1. CaAuZn2 in Cmcm: r²SCAN cell volume V 310.2 Å³, number of formula units Z 4
2. GaAl4P5 in Cmc21: HSE cell volume V 820.8 Å³, number of formula units Z 4
3. Li2InPb in P63/mmc: GGA-PBEsol cell volume V 193.4 Å³, number of atoms in the cell 8
4. Na2SiO3 in Cmc21: r²SCAN cell volume V 305.8 Å³, number of formula units Z 4
5. disilicon tritelluride in C2: HSE06+D3 cell volume V (Z = 4) 598.6 Å³
6. Sr2HfNbO6 in P4/mmm: PET-OMat-S (machine-learned potential) cell volume V (Z = 1) 139.5 Å³
7. KCdFBr2 in P21/m: HSE cell volume V (10 atoms) 295.4 Å³
8. Ca3SeSiC2 in Cmmm: r²SCAN cell volume V (Z = 2) 353.4 Å³, volume per atom 25.24 Å³
9. Hg2Zn3STe4 in R3m: HSE cell volume V (hexagonal axes) 887.2 Å³, number of formula units Z 3
10. YMnGe in Pnma: r²SCAN cell volume V 240.2 Å³, number of atoms in the cell 12
11. RuMo in Pm-3m: PET-OMat-S (machine-learned potential) cell volume V (2 atoms) 30.10 Å³
12. Ga2Al2NP3 in Cm: GGA-PBEsol cell volume V 278.3 Å³, number of atoms in the cell 16
13. Zn3S2Se in P63mc: r²SCAN cell volume V (Z = 2) 247.2 Å³
14. La2CeSi2 in P4/mbm: r²SCAN cell volume V (Z = 2) 276.0 Å³
15. WTa2Pt in P4/mmm: PET-OMAD-S (machine-learned potential) cell volume V 65.70 Å³, number of atoms in the cell 4, volume per atom 16.42 Å³
16. Co2CuIn in P3m1: GGA-PBE cell volume V (4 atoms) 57.26 Å³
17. AuAg4CuSn4 in Pm: SevenNet-l3i5 (machine-learned potential) cell volume V (10 atoms) 220.1 Å³
18. BaAuH in P4/nmm: r2SCAN+rVV10 cell volume V (Z = 2) 142.0 Å³
19. Ba2MnIF5 in C2/m: HSE cell volume V 729.4 Å³, number of atoms in the cell 36
20. BaCu2O4 in Fmmm: r2SCAN+U cell volume V (Z = 4) 438.2 Å³
21. MoTcO5 in C2: r2SCAN+U cell volume V (42 atoms) 614.0 Å³
22. YCu4In in F-43m: r²SCAN cell volume V (Z = 4) 370.9 Å³, volume per atom 15.45 Å³
23. BIBO (BiBO): optB86b-vdW cell volume V 222.0 Å³, number of formula units Z 2, volume per atom 11.10 Å³
24. PdAgSn4 in P4/mmm: r2SCAN+SOC cell volume V (6 atoms) 144.3 Å³
25. Sc4SnAsTe2 in P2/m: r2SCAN+rVV10 cell volume V 192.4 Å³, number of formula units Z 1
26. cesium pentazolate in I4cm: r²SCAN cell volume V (Z = 4) 428.6 Å³, volume per atom 17.86 Å³
27. ScFe2P2 in P4/nmm: GGA-PBE cell volume V 130.7 Å³, number of atoms in the cell 10
28. Ba3Ag2Cd2As4 in P-3m1: MACE-MPA-0 (machine-learned potential) cell volume V (Z = 1) 311.6 Å³, volume per atom 28.32 Å³
29. Ga3AlAs2Sb2 in R3m: DFT-LDA cell volume V (hexagonal axes) 603.2 Å³, number of formula units Z 3
30. Rb3NaPa3Se8 in R-3m: r2SCAN+rVV10 cell volume V (hexagonal axes) 1485 Å³, number of atoms in the cell 45
31. HfNbO4 in R-3m: RPBE+U cell volume V (hexagonal axes, Z = 3) 198.2 Å³
32. Sc2AlN3 in R3: PET-OMat-S+D3(BJ) (machine-learned potential) cell volume V (hexagonal axes) 441.3 Å³, number of formula units Z 6